First-principles data

MS-PBEl predicts that Mg2Cd4SeSTe4 [Cm] has a volume of the conventional unit cell (24 atoms) of 767.4 Å³ and a volume per atom of 31.98 Å³.
r2SCAN+D3(BJ) gives Ti2AlO [P63/mmc] a volume of the conventional unit cell of 100.8 Å³ and a number of atoms in the cell of 8.
MACE-MPA-0 (machine-learned potential) gives ZrMoN2 [P-6m2] (remark: doubtful: it relaxed to a cell whose proportions differ from the given one's by over 8%) a volume of the conventional unit cell (Z = 1) of 44.69 Å³.
GGA-PBEsol predicts that Ba₂TiSnO₆ [Fm-3m] has a volume of the conventional unit cell (40 atoms) of 529.3 Å³ and a volume per atom of 13.23 Å³.
EAM (force field) predicts that Co₃Ag₇ [C2/m] has a volume of the conventional unit cell of 307.2 Å³, a number of formula units Z of 2 and a volume per atom of 15.36 Å³.
HSE06+D3 predicts that InTe [I4/mcm] has a volume of the conventional unit cell of 476.5 Å³ and a number of formula units Z of 8.
PET-OMAD-S (machine-learned potential) gives CdRh2Al [Fm-3m] a volume of the conventional unit cell of 233.6 Å³, a number of formula units Z of 4 and a volume per atom of 14.60 Å³.
r²SCAN gives LiFe₃O₆ [R3] a volume of the conventional unit cell (hexagonal axes, Z = 3) of 282.3 Å³.
PET-OMat-S (machine-learned potential) gives RuNi₃Cu₂ [P3m1] a volume of the conventional unit cell (Z = 1) of 70.59 Å³ and a volume per atom of 11.77 Å³.
GGA-PBEsol predicts that TiRhNi₂ [P4/mmm] has a volume of the conventional unit cell of 48.53 Å³ and a number of formula units Z of 1.
GGA-PBE predicts that Sr₂Bi₂O₄BrCl [Amm2] has a volume of the conventional unit cell of 431.6 Å³, a number of formula units Z of 2 and a volume per atom of 21.58 Å³.
GGA-PBE predicts that white tin (Sn) has a volume of the conventional unit cell (4 atoms) of 113.5 Å³.